| formula | space group | method | volume of the unit cell (hexagonal axes, 15 atoms) [Å³] |
|---|---|---|---|
| BiSbSe3 | R3m | PBE+D3(BJ) | 406.7 |